Task: estimate the r²SCAN+U result for BiNi2O4 (Fd-3m).
Answer: volume of the conventional unit cell 675.9 Å³, number of formula units Z 8 and volume per atom 12.07 Å³

Task: estimate the HSE06 result for Na2SnGeF4Br2 (Pm).
Answer: volume of the unit cell (10 atoms) 206.7 Å³

Q: What does SevenNet-l3i5 (machine-learned potential) give for Zr3Fe2Ni (I4/mmm)?
A: The volume of the conventional unit cell is 390.2 Å³ and the number of formula units Z is 4.

Q: What does MACE-MPA-0 (machine-learned potential) give for NaS2 (I-42d)?
A: The cell volume (48 atoms) is 1145 Å³.

Task: estimate the SevenNet-0 (machine-learned potential) result for Mo2CrRuN4 (P3m1).
Answer: unit-cell volume (Z = 1) 77.22 Å³ and volume per atom 9.653 Å³

Task: estimate the r²SCAN+D4 result for Na2O2 (P-62m).
Answer: unit-cell volume (12 atoms) 144.6 Å³ and volume per atom 12.05 Å³

Task: estimate the r2SCAN result for LiRhBi2 (Cmcm).
Answer: unit cell volume (Z = 4) 372.6 Å³ and volume per atom 23.29 Å³

Task: estimate the r2SCAN result for Co9Ga8Sb2 (C2/m).
Answer: cell volume (38 atoms) 518.7 Å³

Task: estimate the r²SCAN+rVV10 result for LiIrSe2 (P-3m1).
Answer: cell volume V (4 atoms) 71.28 Å³ and volume per atom 17.82 Å³

Task: estimate the PBEsol result for rutile CrO2.
Answer: cell volume V 56.04 Å³ and number of atoms in the cell 6

Task: estimate the r2SCAN result for antifluorite Be2C.
Answer: unit-cell volume (Z = 4) 81.07 Å³

Q: What does OFR2 give for KNa2Au3P2 (R-3m)?
A: The volume of the unit cell (hexagonal axes) is 540.1 Å³ and the number of formula units Z is 3.

Q: What does r2SCAN give for Y2PtAl6Ge4 (R-3m)?
A: The unit-cell volume (hexagonal axes, Z = 3) is 777.3 Å³.

Q: What does LDA give for YScGa2N4 (P4mm)?
A: The volume of the unit cell (8 atoms) is 88.93 Å³.

Task: estimate the PBEsol result for L12 TiCo3.
Answer: unit cell volume 44.86 Å³ and number of atoms in the cell 4

Task: estimate the r2SCAN result for YC3N5 (P21/c).
Answer: conventional cell volume 358.6 Å³, number of atoms in the cell 36 and volume per atom 9.960 Å³